When Ge on Al's site next to Si on Al's site in wurtzite AlN in P63mc is calculated with r2SCAN, the Eb ((Ge_{Al}-Si_{Al})^{2+} from Ge_{Al}^{+} + Si_{Al}^{+}, energy cost of separating the pair) is -0.58 eV, the Eb ((Ge_{Al}-Si_{Al})^{0} from Ge_{Al}^{-} + Si_{Al}^{+}, energy cost of separating the pair) is 0.79 eV and the Eb ((Ge_{Al}-Si_{Al})^{2-} from Ge_{Al}^{-} + Si_{Al}^{-}, energy cost of separating the pair) is 1.09 eV.

When the (V_{O}–V_{Ti}) defect complex in anatase O2Ti in I4_1/amd is calculated with r2SCAN, the Eb ((V_{O}-V_{Ti})^{2-} from V_{O}^{2+} + V_{Ti}^{4-}, energy cost of separating the pair) is 1.50 eV.

When the (C_{Al}–Zn_{Al}) defect complex in sapphire (Al2O3) is calculated with HSE06 (remark: C_Al–Zn_Al(-6) has rearranged away from the named sites; the host may rearrange around C_Al–Zn_Al(-6); C_Al–Zn_Al(-6) may not be converged; the host may rearrange around C_Al(-3)), the Eb ((C_{Al}-Zn_{Al})^{6-} from C_{Al}^{3-} + Zn_{Al}^{-} + 2 e⁻, energy cost of separating the pair) is 2.22 eV.

When a vacancy of Sb next to interstitial H in zinc-blende GaSb in F-43m is calculated with HSE06 (remark: v_Sb–H_i can rearrange into a lower defect; v_Sb can rearrange into a lower defect), the Eb ((V_{Sb}-H_{i})^{2+} from V_{Sb}^{+} + H_{i}^{+}, energy cost of separating the pair) is 1.46 eV.

We ran HSE06 on the (H_{i}–H_{i}) defect complex in baddeleyite (O2Zr) and found that its Eb (Fermi level at the host's own trapped hole's level, energy cost of separating the pair) is -0.12 eV, its Eb (EF = Ev + Eg/2, energy cost of separating the pair) is -0.12 eV, its Eb (n-type limit, EF = Ec, energy cost of separating the pair) is -0.08 eV and its Eb (neutral defects, energy cost of separating the pair) is 2.90 eV.

When the (S_{N}–V_{N}) defect complex in GaN is calculated with HSE06, the Eb (p-type limit, EF = Ev, energy cost of separating the pair) is -1.03 eV, the Eb (EF = Ev + Eg/2, energy cost of separating the pair) is -0.18 eV, the Eb (n-type limit, EF = Ec, energy cost of separating the pair) is 1.22 eV and the Eb (neutral defects, energy cost of separating the pair) is 1.22 eV.

When the (Mg_{Hf}–Ta_{Hf}) defect complex in ferroelectric orthorhombic HfO2 is calculated with HSE06 (remark: some electrons of Mg_Hf–Ta_Hf(-6) may be the host's own; Mg_Hf–Ta_Hf(-6) may not be converged; some electrons of Ta_Hf(-4) may be the host's own), the Eb ((Mg_{Hf}-Ta_{Hf})^{6-} from Mg_{Hf}^{2-} + Ta_{Hf}^{4-}, energy cost of separating the pair) is -1.04 eV.

When Al on Hf's site next to Ga on Hf's site in HfZrO4 in Pc (an ordered alloy) is calculated with r2SCAN (remark: some electrons of Al_Hf–Ga_Hf(-4) may be the host's own; Al_Hf–Ga_Hf(-4) may not be converged; some electrons of Ga_Hf(-3) may be the host's own; the host may rearrange around Ga_Hf(-3)), the Eb ((Al_{Hf}-Ga_{Hf})^{4-} from Al_{Hf}^{-} + Ga_{Hf}^{3-}, energy cost of separating the pair) is 0.32 eV.

We ran HSE06 on In on Zn's site next to S on O's site in wurtzite ZnO in P63mc and found that its Eb ((In_{Zn}-S_{O})^{+} from In_{Zn}^{+} + S_{O}^{0}, energy cost of separating the pair) is -0.10 eV.

When the (Be_{Ga}–Ti_{Ga}) defect complex in beta-Ga2O3 is calculated with HSE06, the Eb ((Be_{Ga}-Ti_{Ga})^{+} from Be_{Ga}^{0} + Ti_{Ga}^{+}, energy cost of separating the pair) is 0.09 eV, the Eb ((Be_{Ga}-Ti_{Ga})^{0} from Be_{Ga}^{-} + Ti_{Ga}^{+}, energy cost of separating the pair) is 0.62 eV and the Eb ((Be_{Ga}-Ti_{Ga})^{-} from Be_{Ga}^{-} + Ti_{Ga}^{0}, energy cost of separating the pair) is 0.08 eV.

When N on S's site next to Se on S's site in 2H-MoS2 in P63/mmc is calculated with HSE06 (remark: N_S–Se_S(-1) has its parts in two layers), the Eb ((N_{S}-Se_{S})^{-} from N_{S}^{-} + Se_{S}^{0}, energy cost of separating the pair) is 0.03 eV.

We ran HSE06 on the (Hf_{In}–Mo_{In}) defect complex in bixbyite In2O3 in Ia-3 (remark: Hf_In–Mo_In(+4) may not be converged) and found that its Eb ((Hf_{In}-Mo_{In})^{4+} from Hf_{In}^{+} + Mo_{In}^{3+}, energy cost of separating the pair) is -0.93 eV.

We ran r2SCAN on the (Al_{Si}–Fe_{i}) defect complex in Si and found that its Eb ((Al_{Si}-Fe_{i})^{0} from Al_{Si}^{-} + Fe_{i}^{+}, energy cost of separating the pair) is 0.68 eV.

When the (Mg_{Si}–K_{i}) defect complex in alpha-quartz O2Si is calculated with HSE06, the Eb (EF = Ev + Eg/2, energy cost of separating the pair) is 2.61 eV.

When the (W_{In}–V_{Zn}) defect complex in GaInO4Zn in P2/m (modeled as an ordered alloy) is calculated with HSE06, the Eb ((W_{In}-V_{Zn})^{0} from W_{In}^{2+} + V_{Zn}^{2-}, energy cost of separating the pair) is 1.67 eV.

We ran PBE0 on the (Ti_{Hf}–V_{O}) defect complex in zircon-type HfO4Si (remark: some electrons of Ti_Hf–v_O(-3) may be the host's own) and found that its Eb ((Ti_{Hf}-V_{O})^{3-} from Ti_{Hf}^{-} + V_{O}^{2-}, energy cost of separating the pair) is 0.29 eV.

When the (B_{Si}–V_{Si}) defect complex in 4H-CSi in P6_3mc is calculated with HSE06 (remark: B_Si–v_Si can rearrange into a lower defect; v_Si can rearrange into a lower defect), the Eb (EF = Ev + Eg/2, energy cost of separating the pair) is -0.06 eV.

We ran HSE06 on the (V_{Ge}–H_{i}) defect complex in alpha-quartz GeO2 in P3_121 (remark: v_Ge–H_i(-3) may not be converged; v_Ge–H_i can rearrange into a lower defect; v_Ge(-4) may not be converged; v_Ge can rearrange into a lower defect) and found that its Eb ((V_{Ge}-H_{i})^{3-} from V_{Ge}^{4-} + H_{i}^{+}, energy cost of separating the pair) is 4.11 eV.

We ran r2SCAN on the (Ag_{Zn}–V_{Zn}) defect complex in zinc blende SZn (remark: Ag_Zn–v_Zn(+1) can rearrange into a lower defect; the host may rearrange around Ag_Zn–v_Zn(+1); Ag_Zn–v_Zn can rearrange into a lower defect; the host may rearrange around v_Zn(+1)) and found that its Eb ((Ag_{Zn}-V_{Zn})^{+} from Ag_{Zn}^{0} + V_{Zn}^{+}, energy cost of separating the pair) is 0.52 eV.

When the (In_{Ga}–H_{i}) defect complex in AsGa is calculated with HSE06, the Eb ((In_{Ga}-H_{i})^{+} from In_{Ga}^{0} + H_{i}^{+}, energy cost of separating the pair) is -0.03 eV and the Eb ((In_{Ga}-H_{i})^{-} from In_{Ga}^{0} + H_{i}^{-}, energy cost of separating the pair) is 0.02 eV.